Calculated properties

| formula | theory | remark | result |
|---|---|---|---|
| DyNiSb (110) [F-43m]/MoTe<sub>2</sub> (0001) [P6<sub>3</sub>/mmc] interface | r2SCAN+rVV10 | - | work of separation (WoS) 0.778 J m-2; minimum distance across the interface d<sub>min</sub> 2.51 Å; interface dipole potential -0.528 eV |
| LiCl (001)–Pt (111) interface | r2SCAN+rVV10 | this method failed a lab check: a work of adhesion's change between two substrates | interfacial cleavage energy 0.52 J m-2; work of adhesion (capped at twice the metal surface energy) 0.52 J m-2; contact angle 139 deg |
| K<sub>2</sub>S (110) [Fm-3m]/Mg<sub>3</sub>BN<sub>3</sub> (10-10) [P6<sub>3</sub>/mmc] interface | r2SCAN+rVV10 | - | work of separation (WoS) 1.01 J m-2; minimum distance across the interface d<sub>min</sub> 2.42 Å; interface dipole potential -0.655 eV |
| Fm-3m BaS(100) on Pa-3 MgTe2(100) | r2SCAN+rVV10 | - | work of separation (WoS) 0.330 J m-2; minimum distance across the interface d<sub>min</sub> 2.91 Å; interface dipole potential -1.03 eV |